First-principles data

| Formula | Space group | Functional | Result |
|---|---|---|---|
| brackebuschite (Pb2MnV2O8(OH)) | - | r2SCAN+U | C44 30.9 GPa; C55 28.2 GPa; C66 35.3 GPa; C15 -16.7 GPa; C25 -4.9 GPa; C35 -0.5 GPa |
| Sc2HfCo3 | P4/mmm | r2SCAN meta-GGA | C11 230 GPa; C12 67.6 GPa; C13 62.7 GPa; C33 219 GPa; C44 69.4 GPa; C66 71.2 GPa |
| AgTiS2 | P63/mmc | r2SCAN meta-GGA | C11 120 GPa; C12 29.5 GPa; C13 51.1 GPa; C33 251 GPa; C44 7.3 GPa |
| C3H6N2O4 | P21/c | r2SCAN+rVV10 | C11 40.0 GPa; C12 7.0 GPa; C13 6.1 GPa; C22 21.2 GPa; C23 8.0 GPa; C33 35.1 GPa |
| Y2MoO3(SeO3)3 | P-1 | r2SCAN meta-GGA | C44 23.0 GPa; C55 33.1 GPa; C66 52.3 GPa; C14 1.3 GPa; C15 7.7 GPa; C16 -13.9 GPa |
| BaPt2Al | Pmmn | r2SCAN meta-GGA | C44 18.2 GPa; C55 13.4 GPa; C66 33.7 GPa |
| CoRhTe4 | P2/m | r2SCAN+rVV10 | C11 53.8 GPa; C12 32.7 GPa; C13 34.0 GPa; C22 122 GPa; C23 59.3 GPa; C33 124 GPa |
| Ca3Ni2Pt7 | R-3m | r2SCAN meta-GGA | C11 262 GPa; C12 112 GPa; C13 93.0 GPa; C33 259 GPa; C44 53.4 GPa; C14 13.6 GPa |